Calculated properties

| compound | symmetry | functional | result |
|---|---|---|---|
| Lu₂CsF₇ | Cmmm | r²SCAN | energy above the ground-state hull 0.0 meV atom⁻¹; cohesive energy 5.69 eV per atom; D_calc 6.07 g/cm³ |
| C₃H₄N₃ORbS₃ | P-1 | r²SCAN+rVV10 | energy above the ground-state hull 77 meV atom⁻¹; cohesive energy 4.39 eV per atom; D_calc 2.22 g/cm³ |
| ScRbFr₂F₆ | Fm-3m | r²SCAN | energy above the ground-state hull 0.0 meV atom⁻¹; D_calc 5.45 g/cm³; SOC-corrected formation energy -3.541 eV per atom |
| BeN₂H₆F₂ | P2₁/c | r²SCAN+rVV10 | energy above the ground-state hull 0.0 meV atom⁻¹; cohesive energy 3.94 eV per atom; D_calc 1.66 g/cm³ |